Simulation summary

crystal & space group & case & theory & remark & result \\
\hline
LaZn/Si(001) interface & - & - & r2SCAN with HSE06 band edges & this method failed its lab check & electron injection barrier 0.15 eV; hole injection barrier 0.97 eV \\
tetragonal Y₄ZrZn₅ & #123 & - & r2SCAN & - & Bader partial charge averaged over Y sites 1.48 e; Bader partial charge averaged over Zr sites 1.04 e; Bader partial charge averaged over Zn sites -1.39 e \\
(0001) rhombohedral Y₃MgZn₄ surface & #166 & Mg termination above Zn & r2SCAN & - & work function Φ 3.8 eV \\
pyrochlore Nd₂Sn₂O₇ & - & T = 600 K & r2SCAN & - & cutoff frequency for 50% of the phonon heat transport 52 cm-1; cutoff frequency for 90% of the phonon heat transport 191 cm-1 \\
Ba2Pd5In4 & Fmmm & - & r2SCAN & - & L* 80; a* value -1; CIELAB b* 14; C*_ab 14 \\
LiGaSi2O6 & C2/c & Ga on Si's site, in the growth that favours it most & r2SCAN with HSE06 band edges & The perfect crystal gains by a distortion that a defect or a carrier set off in another calculation, so it is probably unstable at 0 K, and these numbers are for the undistorted form & formation energy at the VBM for charge state 0 2.51 eV; formation energy at the VBM for charge state -1 3.96 eV \\
tetragonal Mn₂Co₄GaGe & #123 & - & r2SCAN & - & max. atomic moment 3.11 Bohr magnetons; saturation magnetic polarisation J_s 1.18 T; magnitude of the spin polarisation of the Fermi-level density of states 58 %; FM stabilisation energy against the most favourable competing order 128 meV per magnetic atom \\
rhombohedral Rb₃Bi₃SnS₈ & #166 & - & r2SCAN+rVV10 & - & Sn–S nearest-neighbor distance 2.60 Å; Bi–S nearest-neighbor distance 2.82 Å; Rb–S nearest-neighbor distance 3.29 Å \\
Ca2PtSn3 & Cm & - & r2SCAN & - & Ca 3d partial density of states at the Fermi level per eV per Ca atom 0.33; Pt 5d partial density of states at the Fermi level per eV per Pt atom 0.19; Sn 5s partial density of states at the Fermi level per eV per Sn atom 0.062; Sn 5p partial density of states at the Fermi level per eV per Sn atom 0.40 \\
tetragonal YAgAl₃ & #107 & - & r2SCAN & - & Y 4d partial density of states at the Fermi level per eV per Y atom 0.39; Ag 4d partial density of states at the Fermi level per eV per Ag atom 0.029; Al 3p partial density of states at the Fermi level per eV per Al atom 0.15 \\
hexagonal FeCo₅Ge₃ & #193 & - & r2SCAN & - & ρλ along the worst axis 31.7 ×10⁻¹⁶ Ω m²; current spin polarisation P 42 % \\
monoclinic Cu₄ZnAl & #12 & biaxially strained by +0.75% in the (100) plane & PBEsol & - & lowest optical-branch frequency at the BZ center (negative for an imaginary mode) 121.1 cm-1 \\
monoclinic RbAgBiCl₆ & #5 & - & r2SCAN+rVV10 & - & zz component of the Bi electric-field-gradient tensor in its principal axis system 15.6 ×10²¹ V/m²; asymmetry parameter of the electric field gradient at Bi 0.38; absolute value of eQV_zz/h at the bismuth nucleus 159 MHz; highest-frequency Bi NQR line 26.2 MHz \\
Mo3CoP4 & P63/mmc & - & r2SCAN+rVV10 & - & enthalpy of formation -0.7 eV per atom \\
glassy Ge₄₉In₁₉Te₃₂ & - & - & r2SCAN+rVV10 & a learned potential made the glass; this method failed its lab check; its conductivities tend to be low & Allen–Feldman (AF) thermal conductivity at T = 300 K 0.195 W/(m·K); α(300 K) 0.139 mm²/s \\
monoclinic BaSr₂Pb₃SeS₅ & #8 & - & PBEsol & - & static dielectric constant κ 29 \\
monoclinic Ag₂PS₃ & #14 & - & r2SCAN & - & P–S nearest-neighbor distance 2.02 Å; Ag–S nearest-neighbor distance 2.48 Å \\
Pd3PtAs2 & Cmc21 & - & HSE06 & - & theoretical electronic band gap E_g with SOC included 0.00 eV \\
cubic MgNbFe₄ & #216 & - & r2SCAN & - & number of electrons in occupied 4d states per Nb atom 4.5; Nb 4d-band center vs. E_F (occupied states) -2.44 eV; number of electrons in occupied 3d states per Fe atom 6.8; Fe 3d-band center vs. E_F (occupied states) -2.38 eV \\
monoclinic CdCo₄O₈ & #12 & - & r2SCAN+U & - & atomic volume 11 Å3/atom \\
TiSi₂(010) (Cmcm) on a tetragonal BaSe₃(001) substrate, fit 2 & - & - & r2SCAN+rVV10 & - & minimum atom–atom distance between film and substrate 2.43 Å; interface dipole -0.812 eV \\
hexagonal Mo₂Mn₃Fe & #194 & - & r2SCAN & - & magnetic moment 0.1 μB/atom \\
ZrCoSn & P-62m & (10-10) surface, ending in ZrCoSn over Sn and, on the other side, ending in Sn over Co & r2SCAN & - & avg. surface energy γ_s 1.76 J m-2; mean direction-averaged surface stress (tensile positive) 2.0 N/m \\
triclinic Au₂InScSe₃S & #1 & - & PET-MAD-S 1.6 (machine-learned potential) & - & G_H 15.35 GPa; VRH-averaged elastic modulus E 40.32 GPa; isotropic Poisson ratio (VRH) 0.314; longitudinal wave speed c_L in a polycrystal 2.852 km s⁻¹; shear sound speed (polycrystalline) 1.486 km s⁻¹; Debye temperature from elastic constants 170.3 K \\